Simulation summary

Compound  Symmetry  System  Functional  Remark  Result
Ba6IrP2I3  C2/m  -  r²SCAN+rVV10  -  Ba 5p PDOS per atom integrated over occupied states 6.0; barycentre of the filled part of the Ba 5p band referenced to the valence band edge Ev -12.64 eV; Ir 5d PDOS per atom integrated over occupied states 9.0; barycentre of the filled part of the Ir 5d band referenced to the valence band edge Ev -0.59 eV; P 3p PDOS per atom integrated over occupied states 5.0; barycentre of the filled part of the P 3p band referenced to the valence band edge Ev -0.29 eV
YTaC2  Pnma  -  r²SCAN  -  imaginary part of the dielectric constant due to interband transitions at 3 eV 10; imaginary part of the dielectric constant due to interband transitions at 5 eV 7.8
EuGaAl3  I4mm  -  r²SCAN  -  net spin moment 1.41 Bohr magnetons per atom
RuAsP  Pmn2_1  -  r²SCAN  -  pressure derivative of the band gap -0.3 meV/GPa; calculated band gap volume deformation potential 0.06 eV; calculated derivative of the smallest direct gap with respect to ln V -1.34 eV; bulk modulus B 177 GPa
TiNb3Co7Al  R3m  -  PET-OMat-S (machine-learned potential)  -  single-crystal elastic constant C44 85.37 GPa; ν_VRH 0.272; isotropic aggregate VP 6.293 km s⁻¹; polycrystalline shear wave velocity 3.523 km s⁻¹; Debye characteristic temperature from elastic data 497.5 K
cubic HfO2(111) covered by tetragonal NbP(101)  -  -  r²SCAN+rVV10  this method failed a lab check: work of separation  interfacial work of separation 1.30 J m-2
Cs2PdH4  P4_2/mnm  -  PBEsol+DMFT  -  largest persistent d-electron local moment in the paramagnet 0.016 μB; max. d-shell μ_inst 0.659 μB
luzonite-type InGa3N4  -  -  r²SCAN  -  rms vibrational amplitude of indium along a single axis at T = 0 K 0.032 Å; rms vibrational amplitude of gallium along a single axis at T = 0 K 0.036 Å; rms vibrational amplitude of nitrogen along a single axis at T = 0 K 0.049 Å
Au3VSe4  P-43m  -  r²SCAN  -  lowest zone-centre optic mode frequency (negative when imaginary) 25.38 1/cm
ZrSiO4  -  Ti diffusing interstitially, zircon-type, 2+ charge state, unpaired electrons: 2  r²SCAN  this method missed its lab check  ΔEm ([0 0 1] direction) 0.31 eV
chalcopyrite ZnGeAs2  -  As_Ge  r²SCAN with HSE06 band edges  -  zero-phonon line for hole capture in charge state 0 0.78 eV; Franck-Condon shift dFC for capture of a hole by a center of charge 0 0.12 eV; ⟨ħω⟩ (h⁺ capture, initial q = 0) 23 meV; lower bound on the HR factor for hole capture at charge 0 5.2; classical barrier for nonradiative hole capture in charge state 0 0.92 eV; luminescence peak if a centre of charge 0 captures a hole radiatively 0.66 eV
Ga0.25In0.75P/AlAs heterostructure (substrate: In0.25Al0.75As(001))  -  -  HSE06 + SOC  -  electron barrier from Ga0.25In0.75P into AlAs 0.247 eV; hole barrier from Ga0.25In0.75P into AlAs 0.00915 eV; calculated band gap of Ga0.25In0.75P 1.57 eV; calculated band gap of AlAs 1.82 eV
MgAl2Se4  R-3m  Sc_Mg, optimal growth conditions for forming the defect  r²SCAN+rVV10 with HSE06 band edges  further charges may be stable  formation energy in the +1 charge state with the Fermi level at the valence band maximum -1.43 eV
Sc4RhZn3  P4/mmm  -  r²SCAN  -  spectral width of the indefinite-permittivity range 0.00 eV; ⟨ε2^inter⟩ (800–2500 nm) 14
Si3C2Ge  Cm  -  GGA-PBEsol  -  E_f 0.27 eV/atom
C-type Sc2O3  -  Sc 2p level, reference: scandium, in space group 194  r²SCAN  -  binding energy below the valence band edge 398.38 eV; core-level shift 0.08 eV; core-level shift excluding final-state screening -2.62 eV; final-state contribution to the core-level shift 2.69 eV